Computed values

Calculations on orthorhombic Ta₂W₃C₂N₃ [#38] (under biaxial strain of -4.5% in the (010) plane, other dimensions fixed) with optB88-vdW yield a density of states within about 0.2 eV of the Fermi energy of 0.181 states/eV per atom.
With LAK, we obtain for CaCuO2 [P4/mmm] a density of states within about 0.2 eV of the Fermi energy of 0.181 states/eV per atom and an average electron speed at the Fermi level of 6.589 10⁵ m/s.
With rVV10, we obtain for trigonal RePtSe₂Te₂ [#164] a density of states within about 0.2 eV of the Fermi energy of 0.502 states/eV per atom, a DOS spin polarization near E_F of 57.88 %, a G_H of 25.62 GPa, an aggregate Young's modulus Y (VRH) of 65.72 GPa, a C11 of 122.2 GPa and a C12 of 45.53 GPa.
Calculations on tetragonal TiNbO₄ [#119] (in the TiVO₄ lattice) with DFT-PBEsol yield a density of states within about 0.2 eV of the Fermi energy of 0.649 states/eV per atom.
Calculations on tetragonal Sr₂PdAg [#123] with DFT-HSE06 yield a density of states within about 0.2 eV of the Fermi energy of 0.360 states/eV per atom and an average electron speed at the Fermi level of 7.905 10⁵ m/s.
Calculations on orthorhombic V₂CuS₄ [#44] (pressure: 20 GPa) with DFT-HSE06 yield a density of states within about 0.2 eV of the Fermi energy of 0.430 states/eV per atom.
With DFT-r2SCAN, we obtain for cubic Ti₄SnTe₈ (001) [#216] (5.6 Å thick layer) a density of states within about 0.2 eV of the Fermi energy of 0.449 states/eV per atom, a DOS spin polarization near E_F of 84.04 % and a maximum site-projected spin moment of 0.902 Bohr magnetons.
With DFT-r2SCAN, we obtain for cubic LiCu₄In [#216] a density of states within about 0.2 eV of the Fermi energy of 0.418 states/eV per atom.